WMoIrAg (space group Pmma); r2SCAN meta-GGA; D(E) averaged from about 0.2 eV below to about 0.2 eV above EF 0.548 states/eV per atom
TiNbWAl (space group P4mm), under 2.5 GPa pressure; WC; D(E) averaged from about 0.2 eV below to about 0.2 eV above EF 0.560 states/eV per atom; mean Fermi velocity ⟨vF⟩ 2.787 10⁵ m/s
CdPdAu₆ (space group I4/mmm), under 6 GPa pressure; r2SCAN meta-GGA; D(E) averaged from about 0.2 eV below to about 0.2 eV above EF 0.280 states/eV per atom
aluminum monotelluride (AlTe) (space group Fm3̄m), at the lattice parameters of InTe; r2SCAN meta-GGA; D(E) averaged from about 0.2 eV below to about 0.2 eV above EF 0.524 states/eV per atom; mean Fermi velocity ⟨vF⟩ 8.427 10⁵ m/s
Au₂CdZn (space group P4/mmm), input structure: Cmmm, No. 65; SCAN; D(E) averaged from about 0.2 eV below to about 0.2 eV above EF 0.223 states/eV per atom
CaIrGeSn (space group Cmc2₁), under 2 GPa pressure; optB88-vdW; D(E) averaged from about 0.2 eV below to about 0.2 eV above EF 0.397 states/eV per atom